First-principles data

formula; symmetry; method; linear specific heat coefficient γ [mJ/(mol K²)]
Ti2CO; P4/mmm, No. 123; PBEsol+DMFT; 5.288
Co3Pt4Ni2; C2/m, No. 12; PBEsol+DMFT; 188.37